Crystal	Space group	Case	Functional	Result
PtPdS4	#10	-	optB88-vdW	calculated band gap 0.00 eV
CsNaSc2S4	#166	-	r2SCAN+rVV10	density 3.42 g/cm³; cohesive energy 4.83 eV/atom
GeBiSbTe4	#160	freestanding sheet, 1-layer slab	rev-vdW-DF2	mean distance to the nearest neighbour 3.019 Å; height between the outermost atoms 10.99 Å; lattice constant a 4.299 Å
Ac4Bi3Po	#221	-	anisotropic Eliashberg theory in r2SCAN	superconducting temperature by anisotropic Eliashberg theory in r2SCAN 0.0 K